At the r²SCAN+U level, trigonal Na₂NpF₆ (space group #150) shows a conventional cell volume (Z = 1) of 112.5 Å³ and a volume per atom of 12.50 Å³.

According to HISS, cubic RuRhZnSn (space group #216) has a conventional cell volume (Z = 4) of 233.0 Å³ and a volume per atom of 14.56 Å³.

According to bond-order (force field), Cd8Te3Se5 (space group Cm) has a conventional cell volume of 954.1 Å³ and a number of formula units Z of 2.

According to r²SCAN+rVV10, dugganite-type Pb₃Zn₃V₂TeO₁₄ has a conventional cell volume (Z = 1) of 328.7 Å³ and a volume per atom of 14.29 Å³.

At the PBE level, tetragonal PrPdInO₄ (space group #107) shows a conventional cell volume of 186.5 Å³ and a number of atoms in the cell of 14.

According to PBEsol, tetragonal TiW₂N (space group #129) has a conventional cell volume of 102.0 Å³ and a number of formula units Z of 2.

According to MACE-MPA-0 (machine-learned potential), orthorhombic TaCoIrAl (space group #47) has a conventional cell volume of 56.70 Å³ and a number of atoms in the cell of 4.

At the r2SCAN level, trigonal SnGe₂ (space group #164) shows a conventional cell volume of 161.2 Å³, a number of formula units Z of 2 and a volume per atom of 26.87 Å³.

According to PBEsol, triclinic In₃Ga₃P₂SbAs₃ (space group #1) has a conventional cell volume (12 atoms) of 304.5 Å³.

At the PBEsol level, rhombohedral Fe₂AsCl (space group #160) shows a conventional cell volume (hexagonal axes, 12 atoms) of 179.0 Å³.

At the r2SCAN level, orthorhombic La₃Al₂Sn₂ (space group #71) shows a conventional cell volume (14 atoms) of 411.4 Å³ and a volume per atom of 29.38 Å³.

At the r2SCAN level, tetragonal BaAl₄As₂O₁₂ (space group #87) shows a conventional cell volume (Z = 4) of 787.4 Å³.

At the rev-vdW-DF2 level, ZrTaC2 (space group R-3m) shows a conventional cell volume (hexagonal axes) of 143.6 Å³ and a number of atoms in the cell of 12.

According to r2SCAN, tetragonal V₈Co (space group #139) has a conventional cell volume of 231.3 Å³ and a number of formula units Z of 2.

At the PBEsol level, hexagonal LaB₂ (space group #191) shows a conventional cell volume (3 atoms) of 39.97 Å³ and a volume per atom of 13.32 Å³.

According to r²SCAN+U, monoclinic Li₂Co(CO₃)(SO₄) (space group #11) has a conventional cell volume of 272.9 Å³ and a number of atoms in the cell of 24.